First-principles data

With HSE06 hybrid DFT, we obtain for TiRh$_{2}$Si [Fmmm] a calculated band gap of 0.0 eV.

With HSE06 hybrid DFT, we obtain for Na3AgHf2Se6 [C2/m] a calculated band gap of 2.0 eV.

Calculations on TiCrRhGa [F$\bar{4}$3m] with r2SCAN meta-GGA yield a calculated band gap of 0.0 eV.

With HSE06 hybrid DFT, we obtain for ZrTiInN [P$\bar{3}$m1] a calculated band gap of 0.0 eV.

Calculations on Ta$_{2}$WGe$_{2}$Si$_{4}$ [C222] with BLYP yield a calculated band gap of 0.0 eV.

Calculations on LaSn$_{2}$Bi [P4/mmm] with HSE06 hybrid DFT yield a calculated band gap of 0.0 eV.

Calculations on KAgFe$_{2}$Cl$_{8}$ [P$\bar{3}$m1] with HSE06 hybrid DFT yield a calculated band gap of 3.1 eV.

With optB88-vdW, we obtain for Ti$_{2}$PtAl$_{3}$ [Cmmm] (shear strain of +3% between the [100] and [010] directions) a calculated band gap of 0.0 eV.

With DFT-LDA, we obtain for BaAgGa$_{3}$ [I4mm] (shear strain of +3.38% between the [001] and [100] directions) a calculated band gap of 0.0 eV.

Calculations on V$_{3}$Cr$_{2}$ [R$\bar{3}$m] with LAK yield a calculated band gap of 0.0 eV.

With HSE06 hybrid DFT, we obtain for Ca2PdScO6 [P21/c] a calculated band gap of 0.2 eV.

With HSE06 hybrid DFT, we obtain for BiHgO$_{2}$Cl [P2$_{1}$/m] a calculated band gap of 3.1 eV.

With HSE06 hybrid DFT, we obtain for RbKNa$_{4}$H$_{6}$ [C2/m] a calculated band gap of 4.0 eV.

Calculations on Cl [Cmce] (pressure: 3 GPa) with QSGW yield a calculated band gap of 6.4 eV.

Calculations on La$_{4}$AuI$_{5}$ [C2/m] with HSE06 hybrid DFT yield a calculated band gap of 0.0 eV.

Calculations on K$_{3}$TiBr$_{6}$ [P2$_{1}$/c] with r2SCAN+U+rVV10 yield a calculated band gap of 1.8 eV.